Y2BiGaS6 (P21/m) by r2SCAN+rVV10 -> nearest neighbours (Ga–S) 2.22 Å, nearest neighbours (Bi–S) 2.65 Å, nearest neighbours (Y–S) 2.65 Å
Co2Rh4Be3Al2 (I4/mmm), double counting: fixed, bands: pbesol, kelvin: 600 by PBEsol+DMFT at 600 K with a fixed double counting -> magnetic ions' share of the states at the poorer edge of the gap by DMFT, taken as 0 if there is no gap or a wide band sets it 0.00 %
CaZn3O4 (calcium zinc oxide) (Amm2, no. 38) by r2SCAN -> volume 12.5 Å³ per atom
Sc-Zn-Al compound Sc3Zn4Al2 (C2/m, no. 12) by r2SCAN -> volume 17.6 Å³ per atom
La2YAlO6 (lanthanum yttrium aluminum oxide) (R-3, no. 148) by PBEsol -> formation energy -3.45 eV per atom
MnHfF6 (manganese hafnium fluoride) (R-3, no. 148) by r2SCAN+U -> sizes of spin moments (with spin-orbit coupling, Mn) 4.28 μB
Y3Cu8Zn (R3m) by r2SCAN -> electrons per atom (filled shells, Y 4d) 2.5, band centre from the Fermi level (filled shells, Y 4d) -2.45 eV, electrons per atom (filled shells, Cu 3d) 9.7, band centre from the Fermi level (filled shells, Cu 3d) -3.24 eV, electrons per atom (filled shells, Zn 3d) 10, band centre from the Fermi level (filled shells, Zn 3d) -7.40 eV
amorphous Nb50Ta50 oxide by r2SCAN+rVV10 (remark: a learned potential made the glass; this method failed its lab check; its conductivities tend to be low) -> Allen-Feldman thermal conductivity (600 K) 0.823 W/(m K)
NbIr (P21/m) by r2SCAN -> wavelength (dip in reflectance) 610 nm, reflectance (dip in reflectance) 53 %
BaZrTeO6 (P-31c) by r2SCAN -> highest phonon frequency 706 cm-1, highest longitudinal phonon frequency at gamma 706 cm-1, mean phonon frequency 355 cm-1, Debye temperature of the mean phonon frequency 681 K, widest phonon gap 69 cm-1, zero point energy 66.0 meV/atom
W2Mo3Ni (Cm) by r2SCAN -> density of states within about 0.2 eV of the Fermi level 0.778 states/eV per atom
hcp Sc (P63/mmc, no. 194) by r2SCAN -> bulk modulus 57 GPa [experiment: bulk modulus 56.7 GPa (α, hcp, 300 K)]